First-principles data

LaYRu2Zn (Imm2); DFT (r2SCAN); nearest-neighbour spacing d(Ru–Ru) 2.62 Å; closest Ru–Zn contact distance 2.66 Å; closest La–Ru contact distance 2.80 Å; closest Y–Ru contact distance 2.94 Å